First-principles data

crystal & space group & theory & result \\
\hline
rhombohedral SnHgS$_{2}$ & R3m, No. 160 & r²SCAN+rVV10 & cell volume V (hexagonal axes) 310.2 Å³; number of atoms in the cell 12 \\
hexagonal HgTe (mercury telluride) & P6$_{3}$/mmc, No. 194 & MACE-MPA-0 (machine-learned potential) & volume of the conventional unit cell (4 atoms) 119.2 Å³ \\
LuCdSn & I4/mmm & DFT-r2SCAN & unit cell volume (12 atoms) 290.6 Å³ \\
K2NiF4-type Sr$_{2}$MoO$_{4}$ & - & SevenNet-0 (machine-learned potential) & unit cell volume 209.5 Å³; number of atoms in the cell 14 \\
monoclinic V$_{8}$CrMo & C2/m, No. 12 & DFT-r2SCAN & conventional cell volume 265.0 Å³; number of formula units Z 2 \\
hexagonal Ti$_{2}$SnB$_{2}$ & P-6m2, No. 187 & DFT-PBE & unit cell volume (5 atoms) 64.70 Å³ \\
tetragonal NiPdCuAu & I-4m2, No. 119 & DFT-r2SCAN & conventional cell volume (8 atoms) 109.7 Å³ \\
tetragonal chromium monoboride & - & DFT-r2SCAN & unit-cell volume (Z = 8) 131.8 Å³; volume per atom 8.240 Å³ \\